DFT results

compound	symmetry	theory	elastic constant (C46) [GPa]
monoclinic manganese iron selenide MnFeSe4	No. 10	r2SCAN+rVV10	-7.4